Simulation summary

[r2SCAN+rVV10 with HSE06 band edges] CuS2(100) [Pa-3]/Ag2O3(010) [Fdd2] contact (remark: this method failed a lab check: a barrier's change between two metals on one substrate): n-SBH = 0.32 eV, p-SBH = 1.38 eV
[DFT-r2SCAN] Nb4W5 intermetallic (space group I4/mmm), (1 1 2)-oriented surface: work function = 4.40 eV
[DFT-r2SCAN] sodium calcium vanadium oxide NaCaVO4 (space group Cmcm): mh* along a = 1.9 mₑ, mh* along b = 4.7 mₑ, hole effective mass along the c axis = 8.3 mₑ
[DFT-HSE06] CsRbCl2F2 (space group I4mm): calculated smallest direct gap = 4.71 eV, calculated band gap in the presence of spin-orbit coupling = 4.62 eV
[DFT-r2SCAN] PtZn4 intermetallic (space group Im-3m): calculated band gap in the presence of spin-orbit coupling = 0.00 eV
[r2SCAN+D4] Y5ZrN4F4 (space group R-3m): magnetization M = 0.00 μ_B/atom
[r2SCAN+rVV10] Mg2SeS (space group R-3m), temperature: 300: phonon thermal conductivity along the c axis at 300 K from r2SCAN Boltzmann transport calculations = 5.93 W/m·K, increase in lattice thermal conductivity on isotopic purification at 300 K (dispersion-corrected r2SCAN) = 3.4 %
[DFT-r2SCAN] Pd2AsSe3 (space group C2/m): formation energy from the elements = -0.26 eV per atom